Computed values

1. Ga₄AsP₃ with a thickness of 1.5 µm and a doping concentration of 1 × 10¹⁵ cm⁻³: VASP (mBJ) reverse breakdown voltage 73.7 V, electron ionization threshold energy 3.42 eV
2. 0.59 µm of AlIn3As4, doped to 1e15 cm⁻³: VASP (mBJ) reverse breakdown voltage 22.4 V, log₁₀ J_tun at breakdown -7.73 A/cm², electron ionization threshold energy 2.99 eV, electron drift velocity at breakdown 0.423 10⁷ cm/s
3. 4e15 cm-3 doped 2H-GaN of thickness 16 µm: VASP (PBE) reverse breakdown voltage 1890 V, log₁₀ J_tun at breakdown -2.71 A/cm², hole impact ionization threshold energy 3.05 eV